{"compound": "cubic B12Ba2H12", "space_group": "Fm-3, #202", "method": "r2SCAN", "R(450 nm) [%]": 5, "R(550 nm) [%]": 8, "R(633 nm) [%]": 5, "R(650 nm) [%]": 4}